Simulation summary

r2SCAN meta-GGA run on In5GaS6 (P21/m) finished: calculated direct band gap deformation potential ∂Eg,dir/∂ln V = 0.78 eV, K = 26.5 GPa
r2SCAN meta-GGA run on Ag6PdF8 (P-31m) finished: calculated direct band gap deformation potential ∂Eg,dir/∂ln V = 1.47 eV, d ln M/d ln V = 0.09, K = 53.5 GPa
r2SCAN meta-GGA run on NaTa3O8 (Ibam) finished: calculated direct band gap deformation potential ∂Eg,dir/∂ln V = -2.14 eV, K = 213 GPa
r2SCAN+rVV10 run on CaSn2P2 (P63/mmc) finished: calculated direct band gap deformation potential ∂Eg,dir/∂ln V = 1.49 eV, K = 19.9 GPa